First-principles data

| compound | space group | method | conventional cell volume (9 atoms) [Å³] |
|---|---|---|---|
| LaB2C6 | P6/mmm | DFT-r2SCAN | 108.9 |